DFT results

Q: What does PBEsol give for Ir$_{3}$VO$_{6}$ in R3, rhombohedral?
A: The volume of the conventional unit cell (hexagonal axes) is 318.4 Å³ and the number of atoms in the cell is 30.

Q: What does r2SCAN give for SnHgCu<sub>2</sub>SeS<sub>3</sub> in Cm?
A: The unit cell volume (16 atoms) is 354.4 Å³.

Task: estimate the PBEsol result for IrPt in Pm$\bar{3}$m, cubic.
Answer: cell volume V 29.71 Å³ and number of formula units Z 1

Task: estimate the rVV10 result for FePd$_{2}$ in P$\bar{3}$m1, trigonal.
Answer: unit cell volume (Z = 1) 44.33 Å³

Q: What does r²SCAN+D3(BJ) give for ZrTiN2 in Pmmn?
A: The unit-cell volume (8 atoms) is 85.68 Å³.

Q: What does r²SCAN+rVV10 give for Cs$_{2}$AuCl$_{5}$ in I4mm, tetragonal?
A: The unit cell volume is 519.0 Å³, the number of formula units Z is 2 and the volume per atom is 32.44 Å³.

Task: estimate the LDA result for MgTe in Fm$\bar{3}$m, cubic.
Answer: unit cell volume 200.8 Å³ and number of atoms in the cell 8

Task: estimate the PBEsol+D3 result for zinc-blende ZnS in F$\bar{4}$3m, cubic.
Answer: cell volume 153.1 Å³ and number of formula units Z 4